First-principles data

## orthorhombic FeNi₁₄Ir [Amm2]
DFT (r2SCAN) results
states at Fermi level with spin-orbit coupling: 1.03 per eV per atom
cohesive energy with spin-orbit coupling: 4.69 eV/atom